{"compound": "TlTeS", "space_group": "P21/c", "method": "DFT-r2SCAN", "reflectance at 589 nm [%]": 44.78, "refractive index at 589 nm": 4.104, "extinction coefficient at 589 nm": 1.917, "refractive index at 193 nm": 1.672, "extinction coefficient at 193 nm": 1.637}
{"compound": "Hf4InC3", "space_group": "#194", "method": "TPSS", "reflectance at 589 nm [%]": 48.98, "refractive index at 589 nm": 3.353, "extinction coefficient at 589 nm": 2.709, "refractive index at 193 nm": 1.928, "extinction coefficient at 193 nm": 1.974}
{"compound": "Pt5Cd", "space_group": "#65", "method": "DFT-r2SCAN", "reflectance at 589 nm [%]": 71.70, "refractive index at 589 nm": 2.352, "extinction coefficient at 193 nm": 1.578}
{"compound": "YPd2Ge2", "space_group": "#139", "method": "LAK", "reflectance at 589 nm [%]": 46.02, "refractive index at 589 nm": 1.877, "extinction coefficient at 589 nm": 2.373, "refractive index at 193 nm": 1.720, "extinction coefficient at 193 nm": 1.861}
{"compound": "In6AsSb5", "space_group": "#47", "method": "DFT-r2SCAN", "reflectance at 589 nm [%]": 76.04, "refractive index at 589 nm": 2.924, "refractive index at 193 nm": 0.383}
{"compound": "TaGe2", "space_group": "#62", "method": "r2SCAN-L", "reflectance at 589 nm [%]": 41.97, "refractive index at 589 nm": 4.025, "extinction coefficient at 589 nm": 1.579, "refractive index at 193 nm": 1.635, "extinction coefficient at 193 nm": 3.295}
{"compound": "NiSbSn", "space_group": "#166", "method": "AM05", "reflectance at 589 nm [%]": 63.34, "refractive index at 589 nm": 2.603, "extinction coefficient at 589 nm": 3.927, "refractive index at 193 nm": 1.024, "extinction coefficient at 193 nm": 2.407}
{"compound": "Ni5AlSe2", "space_group": "I4/mmm", "system": "+2.25% biaxial strain in the (001) plane", "method": "rev-vdW-DF2", "reflectance at 589 nm [%]": 60.62, "refractive index at 589 nm": 2.632, "extinction coefficient at 589 nm": 3.680, "refractive index at 193 nm": 1.728, "extinction coefficient at 193 nm": 1.599}